Simulation summary

At the r2SCAN+rVV10 level, Cu2GeSe3(010) [Cc] with a TiW(110) [Fd-3m] [bcc (110)] overlayer, fit 2 shows a shortest interatomic distance across the interface of 2.49 angstrom and a dipole potential step across the interface of -0.0965 eV.

At the r2SCAN+rVV10 level, rhombohedral C1 O1 S1 (R3m) shows an E_hull of 162 meV per atom, an energy of cohesion of 5.07 eV per atom and a density of 1.64 g/cm3.

According to r2SCAN+rVV10, monoclinic Ce1 Pm2 Rb3 Se6 (C2/m) (remark: 4f levels left out) has an E_hull of 0.0 meV per atom, a density of 5.00 g/cm3 and a net magnetisation (Pm-4f moments not included) of 1 μB per formula unit.

At the r2SCAN meta-GGA level, orthorhombic Ag1 Ir1 La2 Mg4 (Amm2) shows a formation enthalpy of -0.4 eV per atom.

According to r2SCAN meta-GGA, orthorhombic B2 Co1 Hf2 (Cmmm) has a resistivity–mean free path product along the worst axis of 23.9 ×10⁻¹⁶ Ω m² and a spin polarization of the current of 40 %.

According to PET-MAD-S 1.6 (machine-learned potential), WO3 (R-3c) has an elastic stiffness constant C44 of 40.51 GPa, a VRH Poisson's ratio of 0.088, a longitudinal sound velocity v_l (polycrystalline) of 4.188 km/s, a transverse sound velocity v_t of the polycrystalline aggregate of 2.815 km/s and a Debye temperature derived from elastic moduli of 386.7 K. Experiment gives WO3 (phase not stated) a Debye temperature of 380 K (1 to 55 K, calorimetric, heat capacity).

At the r2SCAN meta-GGA level, Co28Ni (I-43m) shows a shear modulus of 69.6 GPa, a Young's modulus of elasticity of 189 GPa, a Poisson's ratio of 0.36, a density of 9.01 g/cm3, a modulus of hydrostatic compression of 218 GPa and a universal anisotropic index of 0.52.

According to r2SCAN+rVV10, non-crystalline Si22.9Al13Sr3.5O44.2N16.4 (remark: a learned potential made the glass) has a phonon heat capacity C_v(100 K) in the harmonic approximation of 0.226 kJ/(kg K), a phonon heat capacity C_v(150 K) in the harmonic approximation of 0.369 kJ/(kg K), a phonon heat capacity C_v(200 K) in the harmonic approximation of 0.493 kJ/(kg K), a phonon heat capacity C_v(250 K) in the harmonic approximation of 0.598 kJ/(kg K), a phonon heat capacity C_v(300 K) in the harmonic approximation of 0.684 kJ/(kg K) and a phonon heat capacity C_v(400 K) in the harmonic approximation of 0.812 kJ/(kg K).

At the r2SCAN with spin–orbit coupling level, monoclinic As1 In1 Se3 (C2/m) (remark: The undoped crystal's own electrons and holes change the coefficient by 10 μV/K or more up to 10¹⁹ per cm³ at 600 K and up to 10²⁰ at 900 K, and the second set's often at heavier doping and lower temperature too. Those values, of which some even have their sign reversed, hang on the gap, and on giving electrons and holes the same relaxation time. r2SCAN usually makes a gap too narrow. HSE06 gives these bands a gap of 0.87 eV) shows a ratio of electrical conductivity to relaxation time along the highest-conductivity axis at 300 K without doping of 0.0037 ×10¹⁸ per Ω m s, a ratio of electrical conductivity to relaxation time along the highest-conductivity axis at 600 K without doping of 0.53 ×10¹⁸ per Ω m s, a ratio of electrical conductivity to relaxation time along the highest-conductivity axis at 900 K without doping of 3.3 ×10¹⁸ per Ω m s, an electrical conductivity divided by relaxation time (undoped, second-best conducting axis, 300 K) of 0.00083 ×10¹⁸ per Ω m s, an electrical conductivity divided by relaxation time (undoped, second-best conducting axis, 600 K) of 0.11 ×10¹⁸ per Ω m s and an electrical conductivity divided by relaxation time (undoped, second-best conducting axis, 900 K) of 0.58 ×10¹⁸ per Ω m s.

According to GGA-PBEsol, Be3ZnSe4 (P-43m) (at 10 GPa) has a calculated E_g of 2.3 eV.

At the r2SCAN meta-GGA level, rhombohedral B2 Fr2 Hf1 O6 (R-3m) shows an E_hull of 0.0 meV per atom, a density of 6.12 g/cm3 and a formation energy with SOC of -2.772 eV per atom.

According to PBEsol with spin–orbit coupling, tetragonal Mg1 Pd1 Pt4 Sb1 (P4/mmm) has a (1/ρ)(dρ/dT) at 300 K of 0.35 % per K, an electrical resistivity at 77 K of 2.8 uOhm cm, a 300 K resistivity of a 8 nm line along the most conductive of the three axes of 28 uOhm cm, a current-weighted average electron MFP ⟨ℓ⟩ at 300 K of 13 nm, a τ_Drude (300 K) of 19 fs and a κ_el at 300 K from the Wiedemann–Franz relation of 51 W m-1 K-1.

According to r2SCAN+D4, orthorhombic Al2 As1 In2 N2 P1 (Pmm2) (-1% (100) biaxial strain) has a density of states within about 0.2 eV of the Fermi energy of 0.160 states/eV per atom.

According to r2SCAN+U, olivine LiNiAsO4 (calculated at 300 K) has a phonon thermal conductivity in the a direction inside one 100 nm grain of 2.8 W m-1 K-1, a b-axis κ_ph within one 100 nm crystallite of 4.0 W m-1 K-1 and a κ_L ∥ c (within one 100 nm grain) of 3.5 W m-1 K-1.

According to r2SCAN+rVV10, Cu3TaSe4(110) [P-43m] with a TaSi2(10-10) [P6_422] overlayer has a shortest interatomic distance across the interface of 2.33 angstrom and a dipole potential step across the interface of -1.11 eV.

At the r2SCAN meta-GGA level, BaCaCuSi3 (Fmmm) shows a first-neighbor distance r(Cu–Si) of 2.33 angstrom, a Si–Si nearest-neighbor distance of 2.33 angstrom, a first-neighbor distance r(Ca–Si) of 3.25 angstrom and a first-neighbor distance r(Ba–Cu) of 3.34 angstrom.

At the r2SCAN meta-GGA level, monoclinic C2 Hf8 N3 (C2/m) (remark: metallic, and in good metals electrons carry most of the heat) shows a κ_el at 300 K from the Wiedemann–Franz relation of 14 W m-1 K-1, a B/G of 1.80, a longitudinal speed of sound of 5.17 km/s, a shear wave velocity of 2.92 km/s, an average sound velocity of 3.25 km/s, a T_D of 396 K and a κ_ph,min of 1.0 W m-1 K-1.

At the r2SCAN meta-GGA level, the (11-20) surface of rhombohedral Bi1 O3 Sc1 (R3c) (top layer O, then O and O, from the bulk band edges) shows a surface electron affinity χ of 3.0 eV.

According to r2SCAN meta-GGA, orthorhombic Al1 Fe3 P1 Si2 (Pmma) has a formation enthalpy of -0.3 eV per atom.

According to r2SCAN meta-GGA, a substitutional Ti impurity at the Al site next to a substitutional Y impurity at the Al site (Ti_Al–Y_Al) in 2H-AlN has a binding energy of the complex (Ti_Al^{+} + Y_Al^{0} → (Ti_Al-Y_Al)^{+}, energy released on pairing) of 0.13 eV, a binding energy of the complex (Ti_Al^{0} + Y_Al^{0} → (Ti_Al-Y_Al)^{0}, energy released on pairing) of 0.19 eV and a binding energy of the complex (Ti_Al^{-} + Y_Al^{0} → (Ti_Al-Y_Al)^{-}, energy released on pairing) of 0.29 eV.

At the r2SCAN+rVV10 level, trigonal S1 Te1 Ti1 (P3m1) shows a magnetization M of 0.0 μ_B/atom.

According to Meep, on r2SCAN, tetragonal Cu1 Pt6 U1 (P4/mmm) has an extinction ratio of the wire grid at 193 nm of 18.9 dB and an optical transmission through the wire-grid polarizer (WGP) at 193 nm of 29 %.

According to r2SCAN meta-GGA, hexagonal Rh1 Sn1 Ti1 (P-62m) has a real part of the dielectric function at 633 nm of 11 and an imaginary part of the relative permittivity at 633 nm of 29.

At the r2SCAN meta-GGA level, monoclinic Au3 In4 (C2/m) shows an unscreened free-electron (Drude) plasma energy of 7.01 eV, a smallest principal Drude plasma energy ħω_p of 5.86 eV, a lowest plasmon energy of 9.70 eV, a localised surface plasmon Q factor (−ε_1/ε_2) for 633 nm light of 0.44, a solar absorptance of an opaque sample of 24 % and a VLT (10 nm film) of 15 %.

At the r2SCAN meta-GGA level, rhombohedral As8 Au1 Ni3 (R-3) shows an elastic stiffness constant C11 of 211 GPa, an elastic stiffness constant C12 of 64.8 GPa, an elastic stiffness constant C13 of 83.1 GPa, an elastic stiffness constant C33 of 200 GPa, an elastic stiffness constant C44 of 90.0 GPa and an elastic stiffness constant C14 of 22.8 GPa.

At the HSE06 hybrid DFT level, RuAsSe (Pc) shows a calculated minimum vertical gap between the valence and conduction bands of 1.85 eV.

According to r2SCAN with spin–orbit coupling, conduction electrons in rhombohedral B1 Be2 F1 O3 (R-3c) has a peak τ-scaled power factor σS²/τ at 600 K of 9.4 ×10¹⁰ W/(m K² s) and a peak τ-scaled power factor σS²/τ at 900 K of 17 ×10¹⁰ W/(m K² s).

According to r2SCAN+rVV10, the (100) surface of cubic As4 Ba4 Ti1 (P-43n) (top layer 2 Ba, then 2 As (out of Ba4As2) and Ti, from the bulk band edges) has a surface electron affinity χ of 1.2 eV.

According to r2SCAN+rVV10, triclinic C11H11Br2NO5 (P-1) has an occupation n_2p per N atom of 3.0, a band center ε_2p − E_VBM of occupied N states of -4.99 eV, an occupation n_4p per Br atom of 5.0 and a band center ε_4p − E_VBM of occupied Br states of -2.77 eV.

At the HSE06 hybrid DFT level, monoclinic Cs3 P5 S18 Zr2 (Cc) shows a calculated minimum vertical gap between the valence and conduction bands of 2.93 eV and a calculated SOC-corrected band gap of 2.91 eV.

According to r2SCAN+U, monoclinic F4 In1 V1 (C2/c) has a m*_DOS (electrons) of 18 m_0, a N_c at 300 K of 2e+21 per cm³, a spacing of the two lowest conduction bands in the spin channel of the CBM of 1.15 eV, an effective mass of a hole (m*_h) of 1.2 m_0, a density of states effective mass of holes of 2.1 m_0 and a valence band effective density of states N_v at 300 K of 7.5e+19 per cm³.

At the dielectric-dependent PBE0 level, amorphous Y0.6Al0.4O1.5 on 4H-SiC (remark: a learned potential made the glass) shows a calculated band-gap energy of the gate insulator of 6.205 eV.